{"compound": "Pd3Au2B", "space_group": "Immm", "method": "DFT (r2SCAN)", "mean Bader charge (Pd) [e]": -0.02, "mean Bader charge (Au) [e]": -0.12, "mean Bader charge (B) [e]": 0.32}
{"compound": "RbNb(AsO4)2", "space_group": "C2/m", "method": "DFT (r2SCAN)", "mean Bader charge (Rb) [e]": 0.91, "mean Bader charge (Nb) [e]": 2.99, "mean Bader charge (As) [e]": 2.86, "mean Bader charge (O) [e]": -1.20}
{"compound": "Rb3OF", "space_group": "C2/c", "method": "r²SCAN+rVV10", "mean Bader charge (Rb) [e]": 0.79, "mean Bader charge (O) [e]": -1.47, "mean Bader charge (F) [e]": -0.89}
{"compound": "BaGa2Sn3", "space_group": "P6/mmm", "method": "DFT (r2SCAN)", "mean Bader charge (Ba) [e]": 1.31, "mean Bader charge (Ga) [e]": -0.21, "mean Bader charge (Sn) [e]": -0.30}
{"compound": "Hf4CoRh3", "space_group": "I4/mmm", "method": "DFT (r2SCAN)", "mean Bader charge (Hf) [e]": 1.56, "mean Bader charge (Co) [e]": -0.95, "mean Bader charge (Rh) [e]": -1.76}
{"compound": "BaRh2Al5", "space_group": "Immm", "method": "DFT (r2SCAN)", "mean Bader charge (Ba) [e]": 1.19, "mean Bader charge (Rh) [e]": -3.94, "mean Bader charge (Al) [e]": 1.34}
{"compound": "TcSCl3", "space_group": "P1", "method": "r²SCAN+rVV10", "mean Bader charge (Tc) [e]": 1.50, "mean Bader charge (S) [e]": -0.10, "mean Bader charge (Cl) [e]": -0.47}
{"compound": "Na3Cu(CO3)(PO4)", "space_group": "P21/m", "method": "r²SCAN+U", "mean Bader charge (Na) [e]": 0.89, "mean Bader charge (Cu) [e]": 1.29, "mean Bader charge (C) [e]": 2.34, "mean Bader charge (P) [e]": 3.86, "mean Bader charge (O) [e]": -1.45}
{"compound": "Fr2CuScCl6", "space_group": "Fm-3m", "method": "r²SCAN+rVV10", "mean Bader charge (Fr) [e]": 0.88, "mean Bader charge (Cu) [e]": 0.74, "mean Bader charge (Sc) [e]": 1.99, "mean Bader charge (Cl) [e]": -0.75}
{"compound": "YFe5Al", "space_group": "Pnma", "method": "DFT (r2SCAN)", "mean Bader charge (Y) [e]": 1.60, "mean Bader charge (Fe) [e]": -0.45, "mean Bader charge (Al) [e]": 0.67}
{"compound": "Pd7Zn3", "space_group": "C2/m", "method": "DFT (r2SCAN)", "mean Bader charge (Pd) [e]": -0.23, "mean Bader charge (Zn) [e]": 0.54}
{"compound": "CuHgMn2O6", "space_group": "C2/m", "method": "r²SCAN+U", "mean Bader charge (Cu) [e]": 1.21, "mean Bader charge (Hg) [e]": 1.01, "mean Bader charge (Mn) [e]": 2.00, "mean Bader charge (O) [e]": -1.03}